According to r²SCAN, sulvanite copper niobium selenide has a ΔH$_f$ of -0.61 eV/atom.
According to r2SCAN+U, NaMnAsO$_4$ (No. 62) has a ΔH$_f$ of -1.91 eV/atom.
At the LDA level, ScZr$_5$N$_6$ (No. 12) (remark: doubtful: it includes the strain energy of another functional's geometry) shows a ΔH$_f$ of -2.30 eV/atom.
At the r²SCAN level, LaMnRu (No. 74) shows a ΔH$_f$ of -0.16 eV/atom.
According to HSE06, ordered Zr$_{0.2}$Ti$_{0.8}$Fe (No. 123) (remark: doubtful: it includes the strain energy of another functional's geometry) has a ΔH$_f$ of 0.06 eV/atom.
At the PET-MAD-S 1.6+D3(BJ) (machine-learned potential) level, GaClBr$_2$ (No. 1) shows a ΔH$_f$ of -1.18 eV/atom.
At the LDA level, PdSn$_6$ (No. 123) (remark: doubtful: it includes the strain energy of another functional's geometry) shows a ΔH$_f$ of -0.08 eV/atom.
According to r2SCAN+rVV10, SnMo2O7 (Pnna) has a ΔH$_f$ of -2.02 eV/atom.
According to PBEsol, CoSn (No. 11) (remark: doubtful: it relaxed to a cell whose proportions differ from the given one's by over 8%) has a ΔH$_f$ of -0.01 eV/atom. Measurements on CoSn (P6/mmm) find a formation enthalpy of -7 kcal/mol, or -0.152 eV/atom (298 K).
According to r²SCAN, SmY$_3$V$_4$O$_{16}$ (No. 21) has a ΔH$_f$ of -3.29 eV/atom.
According to MS-PBEl, Hf$_2$MoC$_2$N (No. 44) (remark: doubtful: it includes the strain energy of another functional's geometry) has a ΔH$_f$ of -0.83 eV/atom.
According to r2SCAN+rVV10, La$_6$SbAs$_3$S$_2$ (No. 12) has a ΔH$_f$ of -1.99 eV/atom.
At the r2SCAN+rVV10 level, BeIBr (Ima2) shows a ΔH$_f$ of -0.88 eV/atom.
At the r2SCAN+U level, Nb$_2$VO$_4$ (No. 60) shows a ΔH$_f$ of -2.54 eV/atom.
At the PET-OMAD-S (machine-learned potential) level, YTiVIr$_2$ (No. 119) shows a ΔH$_f$ of -0.62 eV/atom.
According to HSEsol, Ca$_2$InO(OH)$_3$ (No. 160) has a ΔH$_f$ of -1.88 eV/atom.
According to PET-MAD-S 1.6 (machine-learned potential), Pd3PtPb4 (Pm) has a ΔH$_f$ of -0.28 eV/atom.
At the vdW-DF2 level, Ce3Pd3Bi4 (I-43d) shows a ΔH$_f$ of -0.76 eV/atom.
At the r²SCAN level, Nb$_5$Sn$_2$Ge (No. 140) shows a ΔH$_f$ of -0.32 eV/atom.
According to PBEsol, LiZrCu$_4$ (No. 216) has a ΔH$_f$ of -0.11 eV/atom.
At the r2SCAN+rVV10 level, Na$_2$LiNpBr$_6$ (No. 146) shows a ΔH$_f$ of -1.80 eV/atom.
According to PBEsol, HfZr5C3O2 (Cm) has a ΔH$_f$ of -1.63 eV/atom.
According to r²SCAN, SrNiSi (No. 14) has a ΔH$_f$ of -0.55 eV/atom.
At the rev-vdW-DF2 level, HfZrWSe$_6$ (No. 149) shows a ΔH$_f$ of -0.94 eV/atom.
At the r2SCAN+rVV10 level, K$_2$TlRuBr$_6$ (No. 2) shows a ΔH$_f$ of -1.10 eV/atom.
According to PBEsol, Ag2Nb2SeS5 (Cm) has a ΔH$_f$ of -0.71 eV/atom.
According to r2SCAN+rVV10, distorted-rutile niobium dioxide (No. 88) has a ΔH$_f$ of -2.83 eV/atom. When NbO2 (I41/a) is measured, the formation enthalpy is -796.2 kJ/mol (298 K).
At the r²SCAN level, La$_2$Ni$_2$Ga$_3$Sn (No. 65) shows a ΔH$_f$ of -0.65 eV/atom.
According to r²SCAN, Sr$_8$PdIn$_2$ (No. 12) has a ΔH$_f$ of -0.33 eV/atom.
According to r2SCAN+rVV10, WTe$_3$O$_9$ (No. 147) has a ΔH$_f$ of -1.44 eV/atom.
At the r²SCAN level, ScAsS (No. 62) shows a ΔH$_f$ of -1.52 eV/atom.
According to r²SCAN, Co$_2$ZnSn (No. 123) has a ΔH$_f$ of 0.13 eV/atom.